DFT results

Ba2CuZn (R3m)
functional: PBEsol
volume of the unit cell (hexagonal axes, 12 atoms): 424.9 Å³

xenon (Xe) (Fm-3m)
functional: vdW-DF3-opt2
unit-cell volume: 228.5 Å³
number of atoms in the cell: 4
volume per atom: 57.13 Å³

PtCo3Ge4 (Pm)
functional: PBEsol
volume of the unit cell: 109.0 Å³
number of formula units Z: 1

Sr2HfSnO6 (Fm-3m)
functional: MACE-MPA-0 (machine-learned potential)
unit cell volume (40 atoms): 557.9 Å³

V5Ru4Pt (P4/mmm)
functional: r²SCAN
unit cell volume (Z = 1): 138.2 Å³

Sc2O2ClI (P4mm)
functional: WC
volume of the unit cell (6 atoms): 112.1 Å³

ZnGeO3 (C2/c)
functional: rigid-ion Morse (force field)
cell volume V: 532.5 Å³
number of formula units Z: 8
volume per atom: 13.31 Å³

CoNiAl2 (P4/mmm)
functional: SevenNet-l3i5 (machine-learned potential)
cell volume V: 47.64 Å³
number of formula units Z: 1
volume per atom: 11.91 Å³

La2GeMoO8 (I-4)
functional: r²SCAN
conventional cell volume (24 atoms): 327.7 Å³

BaAlBO3F2 (P63/m)
functional: r2SCAN+D4
cell volume V (Z = 2): 192.5 Å³

Sc3ZrN4 (Cmmm)
functional: r2SCAN+rVV10
unit-cell volume: 183.4 Å³
number of formula units Z: 2

LaSO (Cmce)
functional: PET-OMAD-S (machine-learned potential)
cell volume V (Z = 8): 460.8 Å³

BaCaPt (P4/nmm)
functional: r²SCAN
volume of the unit cell: 187.9 Å³
number of formula units Z: 2
volume per atom: 31.32 Å³

KNaTa2S6 (Cm)
functional: PBEsol
cell volume: 443.9 Å³
number of atoms in the cell: 20
volume per atom: 22.19 Å³

ZnCdH4F8 (F222)
functional: r²SCAN
unit cell volume: 524.8 Å³
number of atoms in the cell: 56

IrPt2Al4 (C2/m)
functional: PET-OMAD-S (machine-learned potential)
volume of the unit cell (Z = 2): 215.3 Å³